- HgZnTe2 (I-42d): phonons at Γ and the response to a field (r²SCAN) static permittivity, as AMSET was given it 16.4, polar phonon's effective energy 14 meV
- inverse perovskite lithium barium hydride, temperature: 900, bands: hse06, carriers: holes, doping: 19: phonons at Γ and the response to a field (r²SCAN) static permittivity, as AMSET was given it 13.7, polar phonon's effective energy 116 meV
- orthorhombic perovskite sodium antimonate, temperature: 300, bands: hse06, carriers: electrons, doping: 19: phonons at Γ and the response to a field (r²SCAN) static permittivity, as AMSET was given it 12.2, polar phonon's effective energy 60 meV
- CuIn₃P₂S₂ (Fmm2), temperature: 600, bands: hse06, carriers: electrons, doping: 19: phonons at Γ and the response to a field (r²SCAN) static permittivity, as AMSET was given it 13.4, polar phonon's effective energy 34 meV
- MgBeSn₂P₄ (I-4): phonons at Γ and the response to a field (r²SCAN) static permittivity, as AMSET was given it 11.5, polar phonon's effective energy 43 meV
- In₄Se₃S (P6₃mc): phonons at Γ and the response to a field (r²SCAN) static permittivity, as AMSET was given it 8.9, polar phonon's effective energy 29 meV
- NaAgGa₂O₄ (I-4): phonons at Γ and the response to a field (r²SCAN) static permittivity, as AMSET was given it 8.3, polar phonon's effective energy 53 meV
- Be4Te3Se (P-43m), temperature: 300, bands: hse06, carriers: electrons, doping: 19: phonons at Γ and the response to a field (r²SCAN+rVV10) static permittivity, as AMSET was given it 8.1, polar phonon's effective energy 62 meV